First-principles data

When iron cobalt phosphide (FeCoP₂) [#31] is calculated with DFT-r2SCAN, the iron 3d density of states at the Fermi energy per eV per iron atom is 0.49, the cobalt 3d density of states at the Fermi energy per eV per cobalt atom is 0.24 and the phosphorus 3p density of states at the Fermi energy per eV per phosphorus atom is 0.083.

We ran DFT-r2SCAN on K₂P₂O₅F₂ [#15] and found that its max. phonon frequency is 1336 cm⁻¹, its highest zone-center longitudinal optical phonon frequency is 1336 cm⁻¹, its ⟨ωph⟩ is 427 cm⁻¹, its Debye temperature from the first moment of the phonon density of states is 820 K, its largest phonon DOS gap is 169 cm⁻¹ and its vibrational zero-point energy is 79.5 meV per atom.

When Rb4HCl3 [Cmmm] is calculated with r2SCAN+SOC, the spin-splitting energy ΔE (VB) is 0.00 meV, the spin-splitting coefficient αVB is 0.00 eV Å, the conduction-band spin splitting is 0.00 meV and the coefficient α of the linear-in-k spin splitting in the conduction band is 0.00 eV Å.

We ran DFT-r2SCAN on scandium dioxide [#12] (temperature: 300 K) and found that its median mean free path of heat-carrying phonons is 27 nm, its median velocity of the phonons responsible for heat conduction is 4.4 km s⁻¹ and its median lifetime of the phonons responsible for heat conduction is 5.8 ps.